Calculated properties

DFT-r2SCAN gives TiCr₂In intermetallic (P4mm, tetragonal) a density of 6.78 g/cm³, an energy above competing phases of 78 meV/atom, a cohesive energy of 3.57 eV/atom and a states at Fermi level of 0.29 per eV per atom. r2SCAN+rVV10 gives Si₂BP (P222₁, orthorhombic) a density of 2.63 g/cm³, an energy above competing phases of 182 meV/atom and a cohesive energy of 4.94 eV/atom. r2SCAN+rVV10 predicts that cobalt platinum iridium telluride (CoPt₂IrTe₆) (R3m, rhombohedral) has a density of 10.06 g/cm³, an energy above competing phases of 103 meV/atom, a cohesive energy of 4.26 eV/atom and a states at Fermi level of 0.56 per eV per atom. DFT-r2SCAN predicts that Cu₄Al₃ intermetallic (R3, rhombohedral) has a density of 6.214 g/cm³, a mean distance to the nearest neighbour of 2.555 Å, a lattice constant a of 6.962 Å, a lattice constant c of 6.400 Å and a shortest distance from Cu to another atom of 2.545 Å. Experiment gives Cu4Al3 (ζ) a density of 5.6 g/cm³. DFT-r2SCAN predicts that a-Fe₆₈Ta₁₈P₁₄ (remark: a learned potential made the glass) has a density of 9.680 g/cm³, a mean coordination of 12.375, a mean bond length of 2.640 Å and a formation energy of -0.075 eV/atom. r2SCAN+rVV10 gives MgAs2 (I4122) a density of 4.04 g/cm³, an energy above competing phases of 48 meV/atom and a cohesive energy of 3.06 eV/atom. DFT-r2SCAN gives Ga₂Si₂O₇ (C2/m, monoclinic) a density of 4.47 g/cm³, an energy above competing phases of 60 meV/atom and a cohesive energy of 5.71 eV/atom. r2SCAN+rVV10 predicts that glassy Ta₂O₅-La₂O₃ (molar ratio 52:48) (remark: a learned potential made the glass) has a density of 7.339 g/cm³, a Young's modulus of 86.980 GPa, a mean coordination of the cations of 6.662, a mean bond length of 2.269 Å and a formation energy of -3.437 eV/atom. r2SCAN+U predicts that rubidium copper nickel chloride (Rb₂CuNiCl₆) (I4/mmm, tetragonal) has a density of 3.52 g/cm³. r2SCAN+rVV10 predicts that neodymium magnesium oxide (Nd₃MgO) (Pm3̄m, cubic) has a density of 6.29 g/cm³, an energy above competing phases of -51 meV/atom and a states at Fermi level of 0.60 per eV per atom. r2SCAN+U gives zirconium vanadium oxide (ZrV₃O₉) (P2₁, monoclinic) a density of 3.71 g/cm³ and an energy above competing phases of 32 meV/atom. DFT-r2SCAN predicts that CaPdCuAs2 (I-4m2) has a density of 6.54 g/cm³. r2SCAN+U gives calcium cobalt ruthenium oxide (Ca₆Co₃RuO₁₂) (R32, rhombohedral) a density of 4.72 g/cm³ and an energy above competing phases of 39 meV/atom. DFT-r2SCAN gives aluminum niobium oxide (AlNbO₃) (P321, trigonal) a density of 5.35 g/cm³, an energy above competing phases of 118 meV/atom and a cohesive energy of 6.54 eV/atom. DFT-r2SCAN predicts that Zr2CoCu (Amm2) (remark: elastically unstable) has a density of 7.44 g/cm³. r2SCAN+rVV10 predicts that Ge₄TeSe₃ (R3m, rhombohedral) has a density of 5.56 g/cm³, an energy above competing phases of 66 meV/atom and a cohesive energy of 3.48 eV/atom. r2SCAN+rVV10 gives mercury indium sulfide (HgIn₂S₄) (Fd3̄m, cubic) a density of 5.74 g/cm³, an energy above competing phases of -32 meV/atom and a cohesive energy of 3.26 eV/atom. Experiment gives it a density of 5.79 g/cm³ (spinel). r2SCAN+rVV10 predicts that glassy TiO₂-HfO₂-Y₂O₃ (molar ratio 50:36.4:13.6) (remark: a learned potential made the glass) has a density of 6.17 g/cm³. DFT-r2SCAN predicts that nickel thorium nitride (NiTh₄N₄) (P4/nmm, tetragonal) has a density of 11.56 g/cm³, an energy above competing phases of 27 meV/atom, a cohesive energy of 6.82 eV/atom and a states at Fermi level of 0.47 per eV per atom. r2SCAN+rVV10 gives glassy SiO₂/ZnO-doped SnO₂ (12 mol% SiO₂ and 8 mol% ZnO) (remark: a learned potential made the glass) a density of 6.03 g/cm³. r2SCAN+rVV10 predicts that glassy SnO₂-WO₃-Ga₂O₃ (molar ratio 78.9:15.8:5.3) (remark: a learned potential made the glass) has a density of 6.456 g/cm³, a Young's modulus of 109 GPa, a mean coordination of the cations of 5.68, a mean bond length of 2.020 Å and a formation energy of -1.83 eV/atom. r2SCAN+U gives barium chromium oxide (BaCrO₄) (R3̄m, rhombohedral) (without spin polarization) a density of 4.12 g/cm³. Experiment gives BaCrO4 (Pnma) a density of 4.5 g/cm³ (288 K, printed as specific gravity). r2SCAN+rVV10 predicts that glassy SiO₂-doped In₂O₃ (9.5 mol% SiO₂) (remark: a learned potential made the glass) has a density of 6.65 g/cm³. r2SCAN+rVV10 gives GdBiSe3 (Pnma) a density of 7.54 g/cm³, an energy above competing phases of 50 meV/atom and a cohesive energy of 4.23 eV/atom.